{"compound": "stannite SnCdCu₂Te₄", "method": "HSE06 + SOC", "intrinsic Seebeck coefficient along the a axis at 300 K [μV K⁻¹]": -314, "intrinsic Seebeck coefficient along the a axis at 600 K [μV K⁻¹]": -190, "intrinsic Seebeck coefficient along the a axis at 900 K [μV K⁻¹]": -127, "Seebeck coefficient along c at zero doping and T = 300 K [μV K⁻¹]": -268, "Seebeck coefficient along c at zero doping and T = 600 K [μV K⁻¹]": -136, "Seebeck coefficient along c at zero doping and T = 900 K [μV K⁻¹]": -69}
{"compound": "monoclinic CoPbTlCl₅", "space_group": "C2/c, monoclinic", "method": "r2SCAN+U+rVV10", "magnitude of the Co spin magnetic moment with spin-orbit coupling [Bohr magnetons]": 2.59}
{"compound": "monoclinic Pt₃NiY₄", "space_group": "Pm, monoclinic", "method": "r2SCAN meta-GGA", "principal EFG component Vzz at the Ni site [×10²¹ V/m²]": -3.15, "asymmetry parameter of the electric field gradient at Ni": 0.58, "magnitude of the Ni quadrupole coupling constant [MHz]": 12.3, "Ni NQR frequency ν_NQR (highest line) [MHz]": 6.50}
{"compound": "hexagonal ordered Ga₀.₇₅Al₀.₂₅Se", "space_group": "P6₃mc, hexagonal", "method": "r2SCAN+D4", "density [g/cm^3]": 4.63, "decomposition energy ΔEd (compound minus competing phases) [meV per atom]": 16}